First-principles data

With DFT-HSE06, we obtain for HgS (space group P63mc) a calculated direct band gap of 0.480 eV. As measured, HgS (α (cinnabar), P3121) has a band gap of 2.03 eV (298 K, direct).
Calculations on K4ZnBiAs (space group R3m) (+1% biaxial strain in the (10-10) plane, other dimensions held) with HSE06@PBE yield a calculated direct band gap of 0.934 eV.